Na2Al(OH)4Cl [P4/nmm, No. 129], mobile holes (h⁺)
functional: r2SCAN + SOC
maximum S²σ/τ at 300 K: 10 ×10¹⁰ W/(m K² s)
maximum S²σ/τ at 600 K: 16 ×10¹⁰ W/(m K² s)
maximum S²σ/τ at 900 K: 18 ×10¹⁰ W/(m K² s)

GeSeS [Pmm2], holes
functional: HSE06 + SOC
maximum S²σ/τ at 300 K: 15 ×10¹⁰ W/(m K² s)
maximum S²σ/τ at 600 K: 31 ×10¹⁰ W/(m K² s)
maximum S²σ/τ at 900 K: 48 ×10¹⁰ W/(m K² s)

CuIn5Se4S4 [P-42m, No. 111], n-type carriers
functional: HSE06 + SOC
maximum S²σ/τ at 300 K: 1.6 ×10¹⁰ W/(m K² s)
maximum S²σ/τ at 600 K: 4.4 ×10¹⁰ W/(m K² s)
maximum S²σ/τ at 900 K: 7.9 ×10¹⁰ W/(m K² s)

In2GeS4 [Pnma, No. 62], mobile holes (h⁺)
functional: r2SCAN + SOC
remark: The undoped crystal's own electrons and holes change the coefficient by 10 μV/K or more up to 10¹⁸ per cm³ at 900 K, and the second set's often at heavier doping and lower temperature too. Those values hang on the gap, and on giving electrons and holes the same relaxation time. r2SCAN usually makes a gap too narrow. HSE06 gives these bands a gap of 1.30 eV
maximum PF/τ at 300 K with a Seebeck coefficient of at least 100 μV/K in magnitude: 5.6 ×10¹⁰ W/(m K² s)

InSbSe [Cm], electrons
functional: r2SCAN + SOC
maximum S²σ/τ at 300 K: 10 ×10¹⁰ W/(m K² s)
maximum S²σ/τ at 600 K: 31 ×10¹⁰ W/(m K² s)
maximum S²σ/τ at 900 K: 51 ×10¹⁰ W/(m K² s)

BaMgSe2 [Cmcm], electrons
functional: r2SCAN + SOC
maximum S²σ/τ at 300 K: 3.0 ×10¹⁰ W/(m K² s)
maximum S²σ/τ at 600 K: 8.4 ×10¹⁰ W/(m K² s)
maximum S²σ/τ at 900 K: 15 ×10¹⁰ W/(m K² s)

Hg3ZnS4 [P-43m, No. 215], mobile holes (h⁺)
functional: HSE06 + SOC
maximum S²σ/τ at 300 K: 17 ×10¹⁰ W/(m K² s)
maximum S²σ/τ at 600 K: 46 ×10¹⁰ W/(m K² s)
maximum S²σ/τ at 900 K: 80 ×10¹⁰ W/(m K² s)

BeZnGe2As4 [I-42m, No. 121], mobile holes (h⁺)
functional: r2SCAN + SOC
remark: The undoped crystal's own electrons and holes change the coefficient by 10 μV/K or more up to 10¹⁹ per cm³ at 300 K, up to 10²⁰ at 600 K and up to 10²⁰ at 900 K, and the second set's often at heavier doping and lower temperature too. Those values, of which some even have their sign reversed, hang on the gap, and on giving electrons and holes the same relaxation time. r2SCAN can close a real gap. HSE06 gives these bands a gap of 0.37 eV
maximum PF/τ at 300 K with a Seebeck coefficient of at least 100 μV/K in magnitude: 6.3 ×10¹⁰ W/(m K² s)
maximum PF/τ at 600 K with a Seebeck coefficient of at least 100 μV/K in magnitude: 28 ×10¹⁰ W/(m K² s)

InSbS [Cm, No. 8], n-type carriers
functional: r2SCAN + SOC
remark: The undoped crystal's own electrons and holes change the coefficient by 10 μV/K or more up to 10¹⁸ per cm³ at 900 K, and the second set's often at heavier doping and lower temperature too. Those values hang on the gap, and on giving electrons and holes the same relaxation time. r2SCAN usually makes a gap too narrow. HSE06 gives these bands a gap of 1.22 eV
maximum S²σ/τ at 300 K: 8.4 ×10¹⁰ W/(m K² s)
maximum S²σ/τ at 600 K: 30 ×10¹⁰ W/(m K² s)
maximum S²σ/τ at 900 K: 54 ×10¹⁰ W/(m K² s)

Li2CaTa2O7 [Cmcm, No. 63], mobile holes (h⁺)
functional: HSE06 + SOC
maximum S²σ/τ at 300 K: 15 ×10¹⁰ W/(m K² s)
maximum S²σ/τ at 600 K: 26 ×10¹⁰ W/(m K² s)
maximum S²σ/τ at 900 K: 30 ×10¹⁰ W/(m K² s)

LiIrSn4 [I4/mcm, No. 140], n-type carriers
functional: HSE06 + SOC
maximum S²σ/τ at 300 K: 14 ×10¹⁰ W/(m K² s)
maximum S²σ/τ at 600 K: 22 ×10¹⁰ W/(m K² s)
maximum S²σ/τ at 900 K: 21 ×10¹⁰ W/(m K² s)

Ba4HfTi3O12 [I4mm, No. 107], n-type carriers
functional: r2SCAN + SOC
maximum S²σ/τ at 300 K: 8.6 ×10¹⁰ W/(m K² s)
maximum S²σ/τ at 600 K: 33 ×10¹⁰ W/(m K² s)
maximum S²σ/τ at 900 K: 59 ×10¹⁰ W/(m K² s)